In the lab, TaSi2 (P6422) shows a formation enthalpy of -27.9 kcal/mol (298 K). Within revPBE, hexagonal tantalum disilicide is found to have a heat of formation of -0.46 eV/atom.
AuIn2Te (Pmn21) was studied in r²SCAN+rVV10, where its heat of formation equals -0.24 eV/atom.
Cu₃KRbCsAsP (R3m) (superlattice period 2 + 2) was studied in DFT (r2SCAN), where its heat of formation equals -0.35 eV/atom.
Ga₃BN₃As (P3m1) was studied in SCAN+rVV10, where its heat of formation equals -0.50 eV/atom.
Within r²SCAN+rVV10, BiSb₃S₆ (R3m) is found to have a heat of formation of -0.28 eV/atom.
Cu₂AsF₆ (C2/c) was studied in r²SCAN+rVV10, where its heat of formation equals -1.81 eV/atom.
the cobalt palladium tantalum sulfide Co₂PdTa₄S₁₂ (C2/m) was studied in r²SCAN+rVV10, where its heat of formation equals -0.99 eV/atom.
the Mn-Fe-Pt-Ni compound MnFePtNi (Imm2) was studied in MS-PBEl (remark: doubtful: it includes the strain energy of another functional's geometry), where its heat of formation equals -0.22 eV/atom.
Within r²SCAN+U, the potassium actinium plutonium oxide K₂AcPu₃O₁₂ (C2/m) is found to have a heat of formation of -2.66 eV/atom.
the lanthanum yttrium gold silicide La₃YAu₄Si₄ (C2/m) was studied in DFT (r2SCAN), where its heat of formation equals -0.93 eV/atom.
Within DFT (r2SCAN), the U-Ru-Zn compound URu₂Zn₂₀ (Fd3̄m) is found to have a heat of formation of -0.16 eV/atom.
the nickel hafnium sulfide NiHf₂S₄ (Cm) was studied in DFT (r2SCAN), where its heat of formation equals -1.53 eV/atom.
Within PET-OMAD-S (machine-learned potential), the V-Pd compound VPd₂ (Immm) is found to have a heat of formation of -0.31 eV/atom.
Within r²SCAN+rVV10, C₁₃H₁₆N₄O₇ (P1̄) is found to have a heat of formation of -0.43 eV/atom.
Within DFT-PBEsol, the hafnium aluminum silicide Hf₂AlSi₂ (Immm) is found to have a heat of formation of -0.70 eV/atom.
Within DFT (r2SCAN), the Mn-Co-Al compound Mn₂CoAl (F4̄3m) is found to have a heat of formation of -0.29 eV/atom.